Calculated properties

Within PBEsol+DMFT, Zr2NbRuN4 in Pmm2 is found to have an electronic specific heat coefficient C_el/T of 14.008 mJ/(mol K²). Within PBEsol+DMFT, TaRu2Al5 in I4/mmm (at 6 GPa) is found to have an electronic specific heat coefficient C_el/T of 12.912 mJ/(mol K²).